crystal, space group, functional, result
Cs3Pr2HoSe6, "C2/m, No. 12", r²SCAN+rVV10, volume of the conventional unit cell (Z = 2) 807.8 Å³; volume per atom 33.66 Å³
Nb2TcRhAs2, "Pmc21, No. 26", DFT (r2SCAN), unit-cell volume (12 atoms) 186.0 Å³; volume per atom 15.50 Å³
chalcopyrite AgInTe2, -, vdW-DF3-opt2, unit-cell volume 542.9 Å³; number of formula units Z 4
Ba6In2Al10O23(O2), "C2, No. 5", DFT (r2SCAN), unit cell volume 1312 Å³; number of atoms in the cell 86
Ir2MnTe6, "C2/m, No. 12", PET-OMat-S (machine-learned potential), unit cell volume (18 atoms) 427.9 Å³; volume per atom 23.77 Å³
BiSbSe3, "P21/m, No. 11", optB88-vdW, cell volume 313.7 Å³; number of formula units Z 2; volume per atom 31.37 Å³
LiBaAl3N4, P-1, r²SCAN+rVV10, unit cell volume 431.6 Å³; number of atoms in the cell 36
CaAs2, "P21/m, No. 11", DFT (r2SCAN), cell volume V (Z = 2) 138.6 Å³